DFT results

tetragonal AgPbF₄ in I4/mcm, tetragonal
functional: r2SCAN
unit cell volume (24 atoms): 380.2 Å³

HgZn4SSe4 in I-4m2
functional: PET-OMat-S (machine-learned potential)
unit cell volume: 484.0 Å³
number of atoms in the cell: 20

Zr2TiN3 in Immm
functional: HSE06
unit cell volume: 133.1 Å³
number of atoms in the cell: 12
volume per atom: 11.10 Å³

SrLi4Ge3 in P4/mmm
functional: r2SCAN
unit-cell volume (Z = 1): 168.0 Å³